- MgHfV2O6 (space group P1): r²SCAN+U (remark: without LO-TO splitting) maximum zone-center phonon frequency (no LO-TO splitting) 674 cm^-1
- V(110) on V2C(111) (ζ-Fe2N structure): r²SCAN+rVV10 W$_{sep}$ 5.02 J/m^2, metal–substrate work of adhesion W$_{a}$ (not exceeding 2σ_metal) 5.02 J/m^2, wetting angle 44.1 °, separation between the metal and substrate slabs 1.27 Å
- Sr$_{3}$Si$_{2}$P$_{4}$ (space group C2/c, #15): r²SCAN and r²SCAN+rVV10 ε$_{inf}$ 7.70, ionic part of the relative permittivity 6.36, index of refraction 2.77, double refraction 0.132, below-bandgap Fresnel reflectance 0.221, high-frequency polarizability α$_{∞}$ 36.8 Å³ per formula unit
- Th2S5 (space group Pbcn), Se on S's site, site 8d at 0.1 0.4 0.15, in the growth that favours it most: r²SCAN with HSE06 band edges (remark: further charges may be stable) formation energy in the +2 charge state with the Fermi level at the valence band maximum -0.12 eV, formation energy in the 0 charge state with the Fermi level at the valence band maximum 0.15 eV, formation energy in the -1 charge state with the Fermi level at the valence band maximum 2.77 eV, formation energy in the -2 charge state with the Fermi level at the valence band maximum 5.36 eV
- MnKCs$_{2}$I$_{6}$ (space group P$\bar{3}$m1, #164): r²SCAN+U+rVV10 μ$_{0M}$ 0.10 T, spin polarisation at the Fermi level 100 %
- Se$_{0.76}$Sb$_{0.15}$Ge$_{0.09}$ glass: r²SCAN+D3 (remark: a learned potential made the glass) formation energy E$_{f}$ -0.085 eV atom⁻¹
- erbium tantalate (space group P2/c, #13), at 300 K: r²SCAN a-axis phonon thermal conductivity κ$_{ph}$ 7.4 W/(m K), b-axis lattice thermal conductivity 4.4 W/(m K), phonon thermal conductivity parallel to c 7.4 W/(m K)
- CuFe$_{2}$Ge$_{2}$ (space group Pnma, #62): r²SCAN ρ$_{calc}$ 7.80 g/cc, decomposition energy (negative if stable) 114 meV atom⁻¹, cohesive energy 4.12 eV atom⁻¹, density of states at the Fermi level 0.37 per eV per atom
- SnZrBa$_{2}$O$_{6}$ (space group Fm$\bar{3}$m, #225): GGA-PBEsol maximum zone-centre vibrational frequency of the computational cell 771.0 cm^-1
- MgSi2B12 (space group Pnma): r²SCAN B$_{0}$ 173 GPa
- AgIr$_{4}$Sc$_{5}$ (space group P4/mmm, #123), (100) slab, terminated by 5 Sc, with Ir$_{4}$Ag beneath: r²SCAN work function φ 3.65 eV
- MnTl$_{2}$LiCl$_{5}$ (space group Cmc2$_{1}$, #36): HSE calculated band gap 3.69 eV